PBEsol+DMFT gives Ni$_2$InSn$_3$ (space group Pn-3m) an electronic heat capacity coefficient γ of 6.744 mJ/(mol K²).
PBEsol+DMFT gives TiAlSe3 (space group Pnma) an electronic heat capacity coefficient γ of 27.615 mJ/(mol K²).
PBEsol+DMFT gives Ti$_2$Si (space group P4/nmm) an electronic heat capacity coefficient γ of 7.914 mJ/(mol K²).
PBEsol+DMFT gives Nb$_3$SiN (space group Cmcm) an electronic heat capacity coefficient γ of 5.770 mJ/(mol K²).
PBEsol+DMFT gives CdPd$_5$Zn$_2$ (space group P4$_2$/mmc) an electronic heat capacity coefficient γ of 5.384 mJ/(mol K²).
PBEsol+DMFT gives Co2Pt (space group I41/amd) an electronic heat capacity coefficient γ of 48.09 mJ/(mol K²).
PBEsol+DMFT gives a (001)-cut slab of ZrMnGe (with a thickness of about 14 Å, orientation given in the ordered crystal's own axes) an electronic heat capacity coefficient γ of 18.342 mJ/(mol K²).
PBEsol+DMFT predicts that V$_3$Mo (space group Fm-3m) has an electronic heat capacity coefficient γ of 17.060 mJ/(mol K²).
PBEsol+DMFT gives RuHfK2O6 (space group #225) (cell parameters taken from K2NbRuO6) an electronic heat capacity coefficient γ of 29.52 mJ/(mol K²).
PBEsol+DMFT gives TaMoInC (space group P-3m1) an electronic heat capacity coefficient γ of 5.360 mJ/(mol K²).
PBEsol+DMFT gives Zr$_3$NbC$_2$N$_2$ (space group P-6m2) an electronic heat capacity coefficient γ of 8.160 mJ/(mol K²).
PBEsol+DMFT gives Mn$_2$Fe$_5$Pd (space group Imm2) (remark: not the ground state) an electronic heat capacity coefficient γ of 56.056 mJ/(mol K²).